DFT results

r²SCAN run on Ta2FeRh9 (P4/mmm, tetragonal) finished: number of electrons in occupied 5d states per Ta atom = 3.7, normalized first moment of the occupied Ta 5d projected density of states about EF = -3.32 eV, number of electrons in occupied 3d states per Fe atom = 6.4, normalized first moment of the occupied Fe 3d projected density of states about EF = -3.71 eV, number of electrons in occupied 4d states per Rh atom = 8.2, normalized first moment of the occupied Rh 4d projected density of states about EF = -2.96 eV
r²SCAN run on ceria (CeO2) (Fm-3m), (111) surface, 12.5 Å film finished: surface electron affinity χ = 4.41 eV; vs experiment: CeO2 (Fm-3m): surface electron affinity = 4 eV (from conduction band minimum versus vacuum)
r²SCAN run on Rh2Al8Ge (C2/m) finished: bulk modulus B = 122 GPa
MS-PBEl run on Zr4NiCu (I422, tetragonal) finished: electronic DOS in a window of about ±0.2 eV centered on the Fermi energy = 1.058 states/eV per atom
r2SCAN+rVV10 run on Ca2Au2Bi (P4/mbm, tetragonal) finished: λ at the reflectance dip = 470 nm, reflectance at the dip minimum = 46 %
r²SCAN run on Sc3Pd2PtIn3 (P-62m) finished: maximum ρλ over the transport axes = 21.0 ×10⁻¹⁶ Ω m²
r²SCAN run on ScPtPdIn (F-43m, cubic), -3.6% biaxial strain in the (111) plane, other dimensions held finished: lowest zone-center optical phonon frequency (negative if imaginary) = 94.70 cm-1
r²SCAN run on Y2CTe (P63/mmc, hexagonal) finished: average volume per atom = 22.4 Å³/atom
a dielectric-dependent hybrid + spin-orbit coupling run on LaScO3/BaTiO3 heterojunction grown on GdScO3(001) finished: VBO (LaScO3 relative to BaTiO3) = -0.152 eV, calculated Eg(LaScO3) = 6.209 eV, calculated Eg(BaTiO3) = 3.199 eV
r2SCAN+rVV10 run on tetragonal BiOF (001)/cubic CdSe (100) junction finished: ideal work of separation (W_sep) = 0.45 J/m^2, shortest distance across the interface = 2.35 Å, interface dipole Δ = -0.62 eV
r2SCAN+rVV10 with HSE06 band edges run on CrB-type TaB (010)/zinc-blende BeTe (110) stack (remark: this method failed a lab check: a barrier's change between two metals on one substrate) finished: φBn = 1.47 eV, φBp = 0.913 eV
r2SCAN + spin-orbit coupling run on Mg2PdO4 (Cmmm), holes finished: Seebeck coefficient at room temperature and a carrier concentration of 1e+18 cm⁻³ = 584 μV/K, Seebeck coefficient at room temperature and a carrier concentration of 1e+19 cm⁻³ = 387 μV/K, Seebeck coefficient at room temperature and a carrier concentration of 1e+20 cm⁻³ = 198 μV/K, Seebeck coefficient at room temperature and a carrier concentration of 1e+21 cm⁻³ = 63 μV/K
GGA-PBEsol run on Sm2ZnAl (Cmmm) finished: average volume per atom = 24.2 Å³/atom
r2SCAN+rVV10 shifted to the HSE06 gap run on Rb2SnSbH (P21/m, monoclinic) finished: static index of refraction (electronic only) = 2.57, electronic part of the relative permittivity (εel) = 6.63, optical constant n at 589 nm = 3.20, long-wavelength birefringence = 0.663, optical birefringence at 589 nm = 1.577, threshold energy for direct absorption of 1 per micrometer = 1.16 eV
r²SCAN run on SrAg4Ga (Cmmm, orthorhombic) finished: ratio of absorption cross-section to particle volume for a small sphere suspended in water at wavelengths of 400 to 700 nm = 35 μm²/μm³, ratio of absorption cross-section to particle volume for a small sphere suspended in water at wavelengths of 700 to 1350 nm = 3.5 μm²/μm³
r²SCAN run on HfIr2Zn (Fm-3m, cubic) finished: modulus of elasticity in shear = 98.9 GPa, Young's modulus of elasticity = 260 GPa, negative ratio of transverse to axial strain = 0.31, calculated density = 16.9 g/cm3, hydrostatic bulk modulus = 231 GPa, universal anisotropy factor AU = 0.48